Computed values

Within GGA-PBEsol, B8 aluminium arsenide (+1% uniaxial strain parallel to [0001]) is found to have a lowest optical phonon at the zone centre (negative if imaginary) of 151.4 cm⁻¹.
RbNa₂AgO₂ (Pnnm, No. 58) was studied in MACE-MPA-0 (machine-learned potential), where its lowest optical phonon at the zone centre (negative if imaginary) equals 42.15 cm⁻¹.
Within PET-OMAD-S (machine-learned potential), HfZrZnGa (I4̄m2, No. 119) is found to have a lowest optical phonon at the zone centre (negative if imaginary) of 125.9 cm⁻¹.
stannic sulfide (Pbca, No. 61) (cell parameters taken from ZrS₂) was studied in r2SCAN meta-GGA, where its lowest optical phonon at the zone centre (negative if imaginary) equals 50.87 cm⁻¹.